| crystal | symmetry | case | theory | result | expt. |
|---|---|---|---|---|---|
| CaLa4Se5 | I4/m | - | r2SCAN+rVV10 | energy above the convex hull 26 meV/atom; atomisation energy per atom 5.52 eV/atom; electronic density of states at the Fermi level N(EF) 0.48 per eV per atom; unenhanced Sommerfeld coefficient γ 11.4 mJ/(mol K²); ρ_calc 5.95 g/cm³ | - |
| Au5Zn4Ge | P4/mmm | - | r²SCAN | energy above the convex hull 82 meV/atom; atomisation energy per atom 2.80 eV/atom; electronic density of states at the Fermi level N(EF) 0.23 per eV per atom; unenhanced Sommerfeld coefficient γ 5.5 mJ/(mol K²); ρ_calc 13.56 g/cm³; ΔEf with SOC -0.115 eV/atom | - |
| MgZr4N5 | No. 87 | - | r²SCAN | phonon entropy at 50 K 5 J/(mol K); phonon entropy at 100 K 32 J/(mol K); phonon entropy at 200 K 106 J/(mol K); phonon entropy at 298 K 175 J/(mol K); phonon entropy at 600 K 327 J/(mol K); phonon entropy at 1000 K 449 J/(mol K) | - |
| Na2NiZnO4 | No. 10 | -1.2% [100] uniaxial strain | PBEsol+DMFT | linear specific heat coefficient γ 14.984 mJ/(mol K²) | - |
| BaCaAl4O8 | No. 44 | - | r²SCAN | phonon entropy at 50 K 15 J/(mol K); phonon entropy at 100 K 59 J/(mol K); phonon entropy at 200 K 155 J/(mol K); phonon entropy at 298 K 241 J/(mol K); phonon entropy at 600 K 438 J/(mol K); phonon entropy at 1000 K 603 J/(mol K) | - |
| Sc4MgHf | P4/mmm | - | r²SCAN | energy above the convex hull 52 meV/atom; atomisation energy per atom 3.99 eV/atom; electronic density of states at the Fermi level N(EF) 0.68 per eV per atom; unenhanced Sommerfeld coefficient γ 9.66 mJ/(mol K²); ρ_calc 4.42 g/cm³; ΔEf with SOC 0.034 eV/atom | - |
| Sn-substituted Au3In2 (2 of 8 In sites) | - | - | r²SCAN | volume change vs. the unreacted elements 1.30 %; ΔHf -0.1948 eV/atom; energy relative to competing phases 0.0072 eV/atom | - |
| 3R-tungsten disulfide (WS2) | No. 160 | - | r2SCAN+rVV10 | constant-volume heat capacity at 50 K 9.6 J/(mol K); constant-volume heat capacity at 100 K 26.4 J/(mol K); constant-volume heat capacity at 200 K 52.2 J/(mol K); constant-volume heat capacity at 298 K 63.0 J/(mol K); constant-volume heat capacity at 600 K 71.7 J/(mol K); constant-volume heat capacity at 1000 K 73.5 J/(mol K) | WS2 (P63/mmc): heat capacity = 15.188 cal/(mol K) (298 K) |
| Ti10Ga6N | No. 162 | - | r²SCAN | energy above the convex hull 4 meV/atom; atomisation energy per atom 4.74 eV/atom; electronic density of states at the Fermi level N(EF) 0.59 per eV per atom; unenhanced Sommerfeld coefficient γ 23.6 mJ/(mol K²); ρ_calc 5.79 g/cm³ | - |
| manganese orthoborate (Mn3(BO3)2) | No. 58 | - | r2SCAN+U | phonon entropy at 50 K 10 J/(mol K); phonon entropy at 100 K 44 J/(mol K); phonon entropy at 200 K 123 J/(mol K); phonon entropy at 298 K 189 J/(mol K); phonon entropy at 600 K 340 J/(mol K); phonon entropy at 1000 K 468 J/(mol K) | - |
| Ni3GaTe2 | - | sheet, two layers, turned 180°, Te over Ga | PBEsol+DMFT | linear specific heat coefficient γ 10.416 mJ/(mol K²) | - |
| Ni4CuSe8 | No. 216 | - | PBEsol+DMFT | linear specific heat coefficient γ 23.41 mJ/(mol K²) | - |
| Zn3Al | No. 12 | - | r²SCAN | energy above the convex hull 36 meV/atom; atomisation energy per atom 1.97 eV/atom; electronic density of states at the Fermi level N(EF) 0.28 per eV per atom; unenhanced Sommerfeld coefficient γ 2.60 mJ/(mol K²); ρ_calc 6.22 g/cm³ | - |
| La2Ru3Ir | No. 166 | - | r²SCAN | energy above the convex hull 57 meV/atom; atomisation energy per atom 5.94 eV/atom; electronic density of states at the Fermi level N(EF) 0.96 per eV per atom; unenhanced Sommerfeld coefficient γ 13.62 mJ/(mol K²); ρ_calc 11.32 g/cm³; ΔEf with SOC -0.295 eV/atom | - |
| Ca6Ga2Al | No. 71 | - | r²SCAN | energy above the convex hull 44 meV/atom; atomisation energy per atom 2.72 eV/atom; electronic density of states at the Fermi level N(EF) 0.74 per eV per atom; unenhanced Sommerfeld coefficient γ 15.66 mJ/(mol K²); ρ_calc 2.42 g/cm³ | - |
| MgIn12Ga6 | No. 148 | - | r²SCAN | atomisation energy per atom 2.45 eV/atom; electronic density of states at the Fermi level N(EF) 0.44 per eV per atom; unenhanced Sommerfeld coefficient γ 19.8 mJ/(mol K²); ρ_calc 6.40 g/cm³ | - |
| Y3Mg3PtGe2 | No. 189 | - | r²SCAN | energy above the convex hull 0.0 meV/atom; atomisation energy per atom 4.36 eV/atom; electronic density of states at the Fermi level N(EF) 0.29 per eV per atom; unenhanced Sommerfeld coefficient γ 6.21 mJ/(mol K²); ρ_calc 5.80 g/cm³; ΔEf with SOC -0.916 eV/atom | - |
| GdCuO2 | No. 166 | - | harmonic phonons (r2SCAN+U, with PBEsol's Born charges) | ratio of upper to lower edge of the lowest phonon band gap (r2SCAN+U, 1 if no gap) 1.05; vibrational zero-point energy at the r2SCAN+U level 52.5 meV/atom; r2SCAN+U vibrational entropy S_vib at 298 K 106.0 J/(mol K); r2SCAN+U harmonic constant-volume heat capacity at 298 K 82.8 J/(mol K) | - |
| SrNiPd2In4 | R-3m | - | r²SCAN | energy above the convex hull 82 meV/atom; atomisation energy per atom 3.50 eV/atom; electronic density of states at the Fermi level N(EF) 0.37 per eV per atom; unenhanced Sommerfeld coefficient γ 6.96 mJ/(mol K²); ρ_calc 7.81 g/cm³ | - |
| Zr3Mn | No. 71 | - | r²SCAN | energy above the convex hull 107 meV/atom; atomisation energy per atom 5.03 eV/atom; electronic density of states at the Fermi level N(EF) 0.97 per eV per atom; unenhanced Sommerfeld coefficient γ 9.12 mJ/(mol K²); ρ_calc 6.38 g/cm³ | - |
| MgAg3Sn | No. 63 | - | r²SCAN | energy above the convex hull 44 meV/atom; atomisation energy per atom 2.78 eV/atom; electronic density of states at the Fermi level N(EF) 0.27 per eV per atom; unenhanced Sommerfeld coefficient γ 3.25 mJ/(mol K²); ρ_calc 8.19 g/cm³; ΔEf with SOC -0.059 eV/atom | - |
| VIr7 | No. 225 | - | r²SCAN | energy above the convex hull 18 meV/atom; atomisation energy per atom 7.08 eV/atom; electronic density of states at the Fermi level N(EF) 0.66 per eV per atom; unenhanced Sommerfeld coefficient γ 12.48 mJ/(mol K²); ρ_calc 20.64 g/cm³; ΔEf with SOC -0.258 eV/atom | - |
| Ca3Au8Bi | No. 156 | - | r²SCAN | energy above the convex hull 69 meV/atom; atomisation energy per atom 3.55 eV/atom; electronic density of states at the Fermi level N(EF) 0.31 per eV per atom; unenhanced Sommerfeld coefficient γ 8.9 mJ/(mol K²); ρ_calc 12.37 g/cm³; ΔEf with SOC -0.569 eV/atom | - |
| Rb2(O2)2Cl | P42/mnm | - | r2SCAN+rVV10 | energy above the convex hull 53 meV/atom; atomisation energy per atom 3.10 eV/atom; electronic density of states at the Fermi level N(EF) 0.22 per eV per atom; unenhanced Sommerfeld coefficient γ 3.57 mJ/(mol K²); ρ_calc 2.83 g/cm³ | - |